{"formula": "BaCu3", "sg": "R-3m, no. 166", "xc": "r2SCAN", "calculated energy band gap [eV]": 0.0}
{"formula": "AsBiIn2", "sg": "I-42d, no. 122", "xc": "r²SCAN+rVV10", "bulk modulus B [GPa]": 48}